First-principles data

[G0W0 from r²SCAN, plus r²SCAN's shift by spin-orbit coupling] Rb2Zn3(SeO3)4 in P21/c, single point on the r2SCAN geometry: calculated least direct gap = 7.08 eV